At the r2SCAN+rVV10 level, Rh2Ge3Te2Se (P-1) shows a unit cell volume (32 atoms) of 700.2 Å³.
At the r2SCAN level, KNaNb2O6 (Imm2) shows a volume of the conventional unit cell (20 atoms) of 254.8 Å³.